Simulation summary

crystal, space group, system, functional, result
corundum (alumina), -, fluorine dopant on an oxygen site complexed with a fluorine dopant on an oxygen site, hybrid DFT (HSE06), binding energy of the complex for (F_{O}–F_{O})^{2+} from F_{O}^{+} + F_{O}^{+} (> 0 is attractive) -0.40 eV; binding energy of the complex for (F_{O}–F_{O})^{0} from F_{O}^{-} + F_{O}^{+} (> 0 is attractive) 1.44 eV; binding energy of the complex for (F_{O}–F_{O})^{2-} from F_{O}^{-} + F_{O}^{-} (> 0 is attractive) 1.00 eV
Ca2Sb2O2Se3, "C2/m, #12", -, DFT (r2SCAN), highest infrared-active longitudinal optical mode frequency 619 cm⁻¹
LaPb7, "P4/mmm, #123", -, DFT (r2SCAN), net magnetization 0.00 μ_B/atom
PdInSb, "P3m1, #156", -, DFT (LDA), density of states within about 0.2 eV of the Fermi energy 0.450 states/eV per atom; average Fermi velocity 8.998 10⁵ m/s
TlFeI3, "Pnma, #62", -, r²SCAN+U+rVV10, highest spin moment in any atom-centred sphere 3.62 μB; average spin splitting within 1 eV below the valence band maximum 0.015 eV; average spin splitting within 1 eV above the conduction band minimum 0.004 eV; energy change from the most favourable altermagnetic order to the most favourable competing order 0.3 meV per magnetic atom
SrNi4O8, "R-3m, #166", -, r²SCAN+U, mass per unit volume 4.50 g/cm^3; E_compound − E_competing phases 38 meV atom⁻¹
ZnCd4Se5, "I-4, #82", -, HSEsol, calculated minimum direct band gap 1.462 eV
TaVMoCu, "F-43m, #216", -, DFT (r2SCAN), ΔHf 0.10 eV per atom